Calculated properties

Ag2HgSeSiTe3 (space group Cm) was studied in MS-B86bl, where its volume of the conventional unit cell (16 atoms) equals 487.2 Å³.
Al5As6GaIn2N2 (space group Cm) was studied in PET-OMAD-S (machine-learned potential), where its volume of the conventional unit cell (32 atoms) equals 657.3 Å³.
thallium hydroxide (space group P-3m1) was studied in vdW-DF-cx, where its volume of the conventional unit cell (Z = 2) equals 103.0 Å³.
Within GAM, Au6Hg2Pt3Zn (space group Cmm2) is found to have a volume of the conventional unit cell (24 atoms) of 440.3 Å³ and a volume per atom of 18.34 Å³.
Within DFT-LDA, AsRbSeZn2 (space group I-4m2) is found to have a volume of the conventional unit cell of 269.5 Å³, a number of formula units Z of 2 and a volume per atom of 26.95 Å³.
AlIr2Zn (space group P4/mmm) was studied in hybrid DFT (HSE06), where its volume of the conventional unit cell equals 53.65 Å³ and its number of atoms in the cell equals 4.
Within r²SCAN+rVV10, Br4CaPbSb2 (space group P21/m) is found to have a volume of the conventional unit cell (16 atoms) of 547.8 Å³.
cupric molybdate (space group C2/c) was studied in r²SCAN+U, where its volume of the conventional unit cell (24 atoms) equals 431.5 Å³.
Within DFT (PBE), F5ScZn (space group I41md) is found to have a volume of the conventional unit cell (Z = 4) of 436.8 Å³.
Within r²SCAN+U+rVV10, Cu4O5W (space group I-4) is found to have a volume of the conventional unit cell of 268.4 Å³ and a number of formula units Z of 2.
Rh (space group Fm-3m) was studied in LAK, where its volume of the conventional unit cell equals 58.18 Å³ and its number of atoms in the cell equals 4.
LaCoGeN (space group P4/nmm) was studied in DFT (r2SCAN), where its volume of the conventional unit cell equals 126.9 Å³, its number of atoms in the cell equals 8 and its volume per atom equals 15.86 Å³.
Within r²SCAN+rVV10, Rb5Te2Br2 (space group Cmce) is found to have a volume of the conventional unit cell (36 atoms) of 1489 Å³ and a volume per atom of 41.37 Å³.
Within DFT (PBEsol), GePt2Se2Sn (space group P21) is found to have a volume of the conventional unit cell (12 atoms) of 232.8 Å³.
LaSnPb2 (space group P4/mmm) was studied in rev-vdW-DF2, where its volume of the conventional unit cell (4 atoms) equals 122.4 Å³.
Within hybrid DFT (HSE06), MgPb3S5Sn (space group R3m) is found to have a volume of the conventional unit cell (hexagonal axes, 30 atoms) of 730.2 Å³ and a volume per atom of 24.34 Å³.
glaserite-type K3LuO8V2 was studied in r²SCAN+SOC, where its volume of the conventional unit cell (14 atoms) equals 222.9 Å³.
Within DFT (PBE), FeNbO6Pb2 (space group P4/mmm) (remark: not the ground state) is found to have a volume of the conventional unit cell of 130.4 Å³ and a number of atoms in the cell of 10.
Within rev-vdW-DF2, CuMo2Nb3 (space group P4/mmm) is found to have a volume of the conventional unit cell (6 atoms) of 96.87 Å³ and a volume per atom of 16.15 Å³.
Al3Co5W2 (space group R-3m) was studied in DFT (r2SCAN), where its volume of the conventional unit cell (hexagonal axes, Z = 3) equals 372.3 Å³ and its volume per atom equals 12.41 Å³.
PtBiS (space group P213) was studied in DFT (PBEsol), where its volume of the conventional unit cell equals 248.7 Å³ and its number of formula units Z equals 4.
Tl3ClBr2 (space group P-6m2) was studied in DFT (r2SCAN), where its volume of the conventional unit cell equals 213.6 Å³ and its number of formula units Z equals 1.
Co2N2Sr (space group I4/mcm) was studied in DFT (PBEsol), where its volume of the conventional unit cell (20 atoms) equals 294.4 Å³.
Within DFT (r2SCAN), B2O7Si2 (space group Cm) is found to have a volume of the conventional unit cell (22 atoms) of 369.2 Å³.
Within r²SCAN+rVV10, C5H9BrI5N5O (space group P-1) is found to have a volume of the conventional unit cell (Z = 2) of 870.5 Å³.
Within DFT (PBEsol), Cd2SeTe (space group P3m1) is found to have a volume of the conventional unit cell of 123.5 Å³ and a number of formula units Z of 1.
Within hybrid DFT (HSE06), Sc2BiO2 (space group I4/mmm) is found to have a volume of the conventional unit cell (10 atoms) of 170.7 Å³.
CaMg5As4 (space group P-3m1) was studied in DFT-LDA, where its volume of the conventional unit cell (Z = 1) equals 212.1 Å³.
Within DFT (r2SCAN), S2Sc2Te (space group Cc) is found to have a volume of the conventional unit cell (Z = 4) of 474.7 Å³ and a volume per atom of 23.74 Å³.
Within PET-OMAD-S (machine-learned potential), HfP2Sb2Zr3 (space group Cm) is found to have a volume of the conventional unit cell of 327.5 Å³, a number of atoms in the cell of 16 and a volume per atom of 20.47 Å³.
O18TeTl6W2 (space group P321) was studied in r²SCAN+rVV10, where its volume of the conventional unit cell equals 711.2 Å³, its number of atoms in the cell equals 54 and its volume per atom equals 13.17 Å³.
Ag7Gd4Mg5 (space group P-43m) was studied in DFT (PBE), where its volume of the conventional unit cell equals 357.6 Å³ and its number of formula units Z equals 1.